Simulation summary

compound & symmetry & system & method & result \\
\hline
FeH2P2O7 & C2/c & at 300 K & r2SCAN+U & volumetric heat capacity at constant volume 2.23 MJ/(m³ K) \\
Zr(SO4)2 & Pnma & at 300 K & r2SCAN & volumetric heat capacity at constant volume 2.22 MJ/(m³ K) \\
Dy3(SeO3)4F & No. 186 & at 300 K & r2SCAN & volumetric heat capacity at constant volume 2.04 MJ/(m³ K); third-order force as a percentage of the second-order force for classical thermal displacements 15 \\
berlinite (AlPO4) & P3121 & at 600 K & r2SCAN & volumetric heat capacity at constant volume 2.67 MJ/(m³ K) \\
Ga2TiO5 & No. 15 & at 300 K & r2SCAN & volumetric heat capacity at constant volume 3.06 MJ/(m³ K); third-order force as a percentage of the second-order force for classical thermal displacements 14 \\
CaGe(SO4)3 & No. 161 & at 300 K & r2SCAN & volumetric heat capacity at constant volume 1.96 MJ/(m³ K) \\
V2Te2O7F2 & No. 2 & at 300 K & r2SCAN+U+rVV10 & volumetric heat capacity at constant volume 2.48 MJ/(m³ K) \\